First-principles data

Compound	Symmetry	Theory	Bulk modulus [GPa]
Al4Pt5AgLa2	Cmmm, #65	GGA-PBEsol	147
AlMoP	I4mm, #107	r²SCAN	178